Computed values

1. Tl2CuCdScTe4 in Cm, No. 8: AMSET without the carriers' screening of phonons (r2SCAN's bands fitted to HSE06's, with spin-orbit coupling) POP share of the total hole scattering rate at 600 K (pure crystal) 97 %, p-type power factor anisotropy at 600 K (AMSET, best-axis peak over worst-axis value at the same doping) 8.3, AMSET best-axis power factor S²σ at optimal hole doping at 600 K 17.7 μW/(cm K²), σ (p = 10¹⁹ cm⁻³, 600 K, AMSET) 17 S/cm, AMSET carrier mobility at a p-type doping level of 10¹⁹ cm⁻³ and T = 600 K 11 cm² V⁻¹ s⁻¹